formula & symmetry & case & functional & remark & result & expt. \\
\hline
rutile TaO₂ & P4₂/mnm & - & r²SCAN & - & bulk modulus 274 GPa & - \\
YIr₃B₂ & P6/mmm & - & PBEsol with spin–orbit coupling & - & electron phonon coupling lambda 0.83; three lowest branches share of lambda 62 %; superconducting temperature 4.5 K; superconducting temperature anisotropic 5.3 K; superconducting temperature by McMillan's formula 5.1 K; superconducting temperature by Allen and Dynes formula 5.3 K & - \\
Fm-3m Fe3Si(111) on Fm-3m BaSe(100) & - & - & r2SCAN+rVV10 & - & shortest distance across 2.46 Å; interface dipole 1.53 eV & - \\
IrTeSe & P3m1 & - & r2SCAN+rVV10 & - & elastic constant (C11) 136 GPa; elastic constant (C12) 88.7 GPa; elastic constant (C13) 36.1 GPa; elastic constant (C33) 74.7 GPa; elastic constant (C44) 23.9 GPa; elastic constant (C14) -3.1 GPa & - \\
LaGa₃ & P6₃/mmc & - & r²SCAN & - & electrons per atom (filled shells, La 5d) 2.3; band centre from the Fermi level (filled shells, La 5d) -2.16 eV; electrons per atom (filled shells, La 4f) 0.1; band centre from the Fermi level (filled shells, La 4f) -1.44 eV; electrons per atom (filled shells, Ga 4s) 1.1; band centre from the Fermi level (filled shells, Ga 4s) -5.82 eV & - \\
non-crystalline Hf–Si–Al–La–O (16.8 at.% Hf, 7.7 at.% Si, 7.4 at.% Al, 3.2 at.% La and 64.9 at.% O) & - & - & r2SCAN+rVV10 & a learned potential made the glass & density 6.419 g/cm³; Young's modulus 119.937 GPa; mean coordination of the cations 5.509; mean bond length 2.025 Å; formation energy -3.463 eV/atom & - \\
monoclinic HgCdO₂(100)/cubic Si(111) stack & - & - & r2SCAN+rVV10 & - & work of separation 2.77 J/m²; shortest distance across 1.63 Å; interface dipole 0.242 eV & - \\
Tl₂Pt₅S₆ & P2₁/c & - & r2SCAN shifted to the HSE06 gap & - & refractive index at 589 nm (nearly perpendicular to the ab plane) 4.03; refractive index at 589 nm (along b) 4.35; refractive index at 589 nm (at 5° from a) 4.64 & - \\
C₇H₁₀B₂O₅ & P1̄ & - & r2SCAN+rVV10 & - & mean Bader basin volume (C) 11.0 Å³; mean Bader basin volume (H) 4.7 Å³; mean Bader basin volume (B) 2.0 Å³; mean Bader basin volume (O) 16.5 Å³ & - \\
PuRh3 & Pm-3m & +3.6% biaxial strain in the (111) plane, other dimensions held & r2SCAN+SOC & - & density of states within about 0.2 eV of the Fermi level 2.842 states/eV per atom; mean Fermi velocity 1.137 10⁵ m/s; energy relative to the unstrained cell 55.01 meV/atom; mean in-plane stress, positive in tension 13.92 GPa & - \\
LaZn5 on GaAs(001) & - & - & r2SCAN with HSE06 band edges & this method failed its lab check & electron barrier 0.27 eV; hole barrier 0.96 eV & - \\
PbCu₃TeO₇ & Pnma & - & r2SCAN+U & - & energy above hull 4 meV/atom; density 7.18 g/cm³; formation energy with spin-orbit coupling -1.022 eV/atom & - \\
stannite Cu₂ZnGeS₄ & - & +1.5% [001]/[100] shear strain & HSE06 & - & calculated smallest direct gap 1.684 eV; median energy of the optical transitions 6.391 eV & unstrained Cu2ZnGeS4 (stannite, I-42m): band gap 2.25 eV (300 K, direct) \\
ScNi₂Rh & P4/mmm & - & r²SCAN & - & interband ε2 (3 eV) 22; interband ε2 (5 eV) 9.2 & - \\
MgZn₂Se₃ & Cc & Se_Zn center, 4a (0.0, 0.42, 0.0) & r2SCAN with HSE06 band edges & - & unpaired electrons (charge +2) 0.00; unpaired electrons (charge +1) 1; unpaired electrons (charge 0) 0.00; unpaired electrons (charge -1) 1; unpaired electrons (charge -2) 0.00 & - \\
Mn₂NiSn₃ & Cmmm & - & r²SCAN & - & mean Bader basin volume (Mn) 13.0 Å³; mean Bader basin volume (Ni) 14.4 Å³; mean Bader basin volume (Sn) 24.7 Å³ & - \\
Zr₃CoAl₃Sn₂ & P6̄2m & - & r²SCAN & - & site moments (Zr) 0.06 μB; site moments (Co) 1.11 μB & - \\
HfNbMo₂ & Fm3̄m & - & r²SCAN & - & reflectance (450 nm) 50 %; reflectance (550 nm) 50 %; reflectance (633 nm) 54 %; reflectance (650 nm) 56 % & - \\
C₁₁H₁₁CuN₃O₈ & P1̄ & - & r2SCAN+rVV10 & - & energy above hull 289 meV/atom; cohesive energy 4.89 eV/atom; density 1.93 g/cm³ & - \\
La2Au3Al4Si & P-4m2 & - & r²SCAN & - & density 8.15 g/cm³ & - \\
tetragonal YPO₄(100)/orthorhombic Ca₃GeO(110) stack & - & - & r2SCAN+rVV10 & - & work of separation 1.42 J/m²; shortest distance across 2.14 Å; interface dipole 0.54 eV & - \\
SiO₂ & P6₃22 & -2.4% axial strain in the [0001] direction & HSE06 & - & lattice constant a 5.134 Å; lattice constant c 8.347 Å; density 2.095 g/cm³; mean distance to the nearest neighbour 1.595 Å; shortest distance from O to its first shell of neighbours 1.585 Å; longest distance from O to its first shell of neighbours 1.605 Å & unstrained SiO2 (LHP tridymite, P6322): a = 5.05, c = 8.26 Å (high-temperature phase, listed with 400 C); unstrained SiO2 (γ-tridymite (orthorhombic)): density 2.26 g/cm³ (293 K) \\
Y₅Ru₄Zn & P4/mmm & - & r²SCAN & - & permittivity at 633 nm (ε1) -1.6; permittivity at 633 nm (ε2) 14 & - \\
Y₄Rh₇Sb₆ & Im3̄m & - & r²SCAN & - & interband ε2 (3 eV) 12; interband ε2 (5 eV) 9.0 & - \\